According to GGA-PBEsol, P2Zr in Pnma has a cell volume of 194.6 Å³, a number of atoms in the cell of 12 and a volume per atom of 16.22 Å³.